Computed values

RbBS3 (P21/c, no. 14) by r²SCAN => vibrational entropy (50 K) 25.0 J/(mol K), vibrational entropy (100 K) 57.0 J/(mol K), vibrational entropy (200 K) 106.5 J/(mol K), vibrational entropy (298 K) 144.0 J/(mol K), vibrational entropy (600 K) 221.0 J/(mol K), vibrational entropy (1000 K) 282.0 J/(mol K)
Cu3AsSe3S (Cm) by r²SCAN => vibrational entropy (50 K) 39.2 J/(mol K), vibrational entropy (100 K) 109.6 J/(mol K), vibrational entropy (200 K) 218.4 J/(mol K), vibrational entropy (298 K) 292.0 J/(mol K), vibrational entropy (600 K) 427.2 J/(mol K), vibrational entropy (1000 K) 528.8 J/(mol K)
AmAsO4 (I41/a) by r²SCAN => vibrational entropy (50 K) 10.2 J/(mol K), vibrational entropy (100 K) 34.2 J/(mol K), vibrational entropy (200 K) 82.2 J/(mol K), vibrational entropy (298 K) 122.4 J/(mol K), vibrational entropy (600 K) 210.6 J/(mol K), vibrational entropy (1000 K) 282.6 J/(mol K)
KCr(SO4)2 (P-3) by r²SCAN+U => vibrational entropy (50 K) 18 J/(mol K), vibrational entropy (100 K) 61 J/(mol K), vibrational entropy (200 K) 145 J/(mol K), vibrational entropy (298 K) 214 J/(mol K), vibrational entropy (600 K) 373 J/(mol K), vibrational entropy (1000 K) 511 J/(mol K); vs observed: KCr(SO4)2 (trigonal): standard entropy = 240 J/(mol K)
L12 NbZn3 by r²SCAN => vibrational entropy (50 K) 8.8 J/(mol K), vibrational entropy (100 K) 39.2 J/(mol K), vibrational entropy (200 K) 93.2 J/(mol K), vibrational entropy (298 K) 129.6 J/(mol K), vibrational entropy (600 K) 197.2 J/(mol K), vibrational entropy (1000 K) 248.0 J/(mol K)
Ni5Ge3 (C2/c) by r²SCAN => vibrational entropy (50 K) 22.4 J/(mol K), vibrational entropy (100 K) 80.0 J/(mol K), vibrational entropy (200 K) 183.2 J/(mol K), vibrational entropy (298 K) 254.4 J/(mol K), vibrational entropy (600 K) 388.8 J/(mol K), vibrational entropy (1000 K) 489.6 J/(mol K)
BaPr2CuO5 (P4/mbm, no. 127) by r²SCAN => vibrational entropy (50 K) 18.9 J/(mol K), vibrational entropy (100 K) 67.5 J/(mol K), vibrational entropy (200 K) 160.2 J/(mol K), vibrational entropy (298 K) 231.3 J/(mol K), vibrational entropy (600 K) 374.4 J/(mol K), vibrational entropy (1000 K) 486.0 J/(mol K)
Hg3S2F2 (I213) by r²SCAN => vibrational entropy (50 K) 66.5 J/(mol K), vibrational entropy (100 K) 135.1 J/(mol K), vibrational entropy (200 K) 230.3 J/(mol K), vibrational entropy (298 K) 294.0 J/(mol K), vibrational entropy (600 K) 412.3 J/(mol K), vibrational entropy (1000 K) 500.5 J/(mol K)
Na2AgF4 (P21/c, no. 14) by r²SCAN => vibrational entropy (50 K) 17.5 J/(mol K), vibrational entropy (100 K) 58.1 J/(mol K), vibrational entropy (200 K) 137.2 J/(mol K), vibrational entropy (298 K) 196.0 J/(mol K), vibrational entropy (600 K) 310.8 J/(mol K), vibrational entropy (1000 K) 398.3 J/(mol K)
La4N2Te3 (C2/m, no. 12) by r²SCAN+rVV10 => vibrational entropy (50 K) 54.9 J/(mol K), vibrational entropy (100 K) 140.4 J/(mol K), vibrational entropy (200 K) 260.1 J/(mol K), vibrational entropy (298 K) 340.2 J/(mol K), vibrational entropy (600 K) 489.6 J/(mol K), vibrational entropy (1000 K) 603.0 J/(mol K)
Ba2ScGaO5 (Imma, no. 74) by r²SCAN => vibrational entropy (50 K) 18.0 J/(mol K), vibrational entropy (100 K) 63.0 J/(mol K), vibrational entropy (200 K) 152.1 J/(mol K), vibrational entropy (298 K) 220.5 J/(mol K), vibrational entropy (600 K) 361.8 J/(mol K), vibrational entropy (1000 K) 472.5 J/(mol K)
rock-salt CrN (Fm-3m) by r²SCAN => vibrational entropy (50 K) 0.4 J/(mol K), vibrational entropy (100 K) 3.6 J/(mol K), vibrational entropy (200 K) 15.8 J/(mol K), vibrational entropy (298 K) 28.4 J/(mol K), vibrational entropy (600 K) 57.6 J/(mol K), vibrational entropy (1000 K) 81.8 J/(mol K); vs observed: standard entropy = 8.9 cal/(mol K) (298 K)
Eu2BrClF2 (P4mm, no. 99) by r²SCAN => vibrational entropy (50 K) 27.6 J/(mol K), vibrational entropy (100 K) 79.8 J/(mol K), vibrational entropy (200 K) 160.8 J/(mol K), vibrational entropy (298 K) 216.0 J/(mol K), vibrational entropy (600 K) 317.4 J/(mol K), vibrational entropy (1000 K) 393.0 J/(mol K)
Ca2(O2)F2 (C2/m, no. 12) by r²SCAN => vibrational entropy (50 K) 4.2 J/(mol K), vibrational entropy (100 K) 24.6 J/(mol K), vibrational entropy (200 K) 80.4 J/(mol K), vibrational entropy (298 K) 126.6 J/(mol K), vibrational entropy (600 K) 220.8 J/(mol K), vibrational entropy (1000 K) 294.6 J/(mol K)
α-AgVO3 (C2/c, no. 15) by r²SCAN => vibrational entropy (50 K) 22.5 J/(mol K), vibrational entropy (100 K) 52.0 J/(mol K), vibrational entropy (200 K) 99.5 J/(mol K), vibrational entropy (298 K) 135.0 J/(mol K), vibrational entropy (600 K) 209.5 J/(mol K), vibrational entropy (1000 K) 269.5 J/(mol K)
A15 Cr3Si by r²SCAN => vibrational entropy (50 K) 1.2 J/(mol K), vibrational entropy (100 K) 12.4 J/(mol K), vibrational entropy (200 K) 48.4 J/(mol K), vibrational entropy (298 K) 79.6 J/(mol K), vibrational entropy (600 K) 143.2 J/(mol K), vibrational entropy (1000 K) 192.8 J/(mol K); vs observed: standard entropy = 85.8 J/(mol K) (cubic, 298 K)
Y2MgGeO6 (R-3, no. 148) by r²SCAN => vibrational entropy (50 K) 17 J/(mol K), vibrational entropy (100 K) 52 J/(mol K), vibrational entropy (200 K) 128 J/(mol K), vibrational entropy (298 K) 195 J/(mol K), vibrational entropy (600 K) 344 J/(mol K), vibrational entropy (1000 K) 465 J/(mol K)
CaO (P63/mmc, no. 194) by r²SCAN => vibrational entropy (50 K) 1.0 J/(mol K), vibrational entropy (100 K) 6.8 J/(mol K), vibrational entropy (200 K) 24.4 J/(mol K), vibrational entropy (298 K) 39.8 J/(mol K), vibrational entropy (600 K) 71.4 J/(mol K), vibrational entropy (1000 K) 96.2 J/(mol K); vs observed: CaO (cubic, Fm-3m): standard entropy = 38.1 J/(mol K) (298 K)
ordered Mg0.5Zn0.5GeO3 (C2/c, no. 15) by r²SCAN => vibrational entropy (50 K) 4.5 J/(mol K), vibrational entropy (100 K) 19.5 J/(mol K), vibrational entropy (200 K) 55.5 J/(mol K), vibrational entropy (298 K) 87.5 J/(mol K), vibrational entropy (600 K) 160.0 J/(mol K), vibrational entropy (1000 K) 220.0 J/(mol K)
Ba6Ca2RuIr3O18 (Cm) by r²SCAN => vibrational entropy (50 K) 93 J/(mol K), vibrational entropy (100 K) 261 J/(mol K), vibrational entropy (200 K) 555 J/(mol K), vibrational entropy (298 K) 780 J/(mol K), vibrational entropy (600 K) 1248 J/(mol K), vibrational entropy (1000 K) 1617 J/(mol K)
Li6Pb2O7 (P-1, no. 2) by r²SCAN => vibrational entropy (50 K) 21 J/(mol K), vibrational entropy (100 K) 70 J/(mol K), vibrational entropy (200 K) 186 J/(mol K), vibrational entropy (298 K) 291 J/(mol K), vibrational entropy (600 K) 518 J/(mol K), vibrational entropy (1000 K) 702 J/(mol K)
Ca3Cu2Zn2P4 (P-3m1, no. 164) by r²SCAN => vibrational entropy (50 K) 22 J/(mol K), vibrational entropy (100 K) 94 J/(mol K), vibrational entropy (200 K) 229 J/(mol K), vibrational entropy (298 K) 326 J/(mol K), vibrational entropy (600 K) 508 J/(mol K), vibrational entropy (1000 K) 647 J/(mol K)
Ca2BiInO6 (P21/c, no. 14) by r²SCAN => vibrational entropy (50 K) 14 J/(mol K), vibrational entropy (100 K) 57 J/(mol K), vibrational entropy (200 K) 147 J/(mol K), vibrational entropy (298 K) 221 J/(mol K), vibrational entropy (600 K) 377 J/(mol K), vibrational entropy (1000 K) 500 J/(mol K)
CsHgAsS3 (P21/c, no. 14) by r²SCAN+rVV10 => vibrational entropy (50 K) 54.6 J/(mol K), vibrational entropy (100 K) 112.2 J/(mol K), vibrational entropy (200 K) 192.6 J/(mol K), vibrational entropy (298 K) 246.6 J/(mol K), vibrational entropy (600 K) 347.4 J/(mol K), vibrational entropy (1000 K) 423.0 J/(mol K)